Simulation summary

When tetragonal BaY4Ca intermetallic (#123) is calculated with DFT-HSE06, the unit cell volume (6 atoms) is 234.4 Å³ and the volume per atom is 39.07 Å³.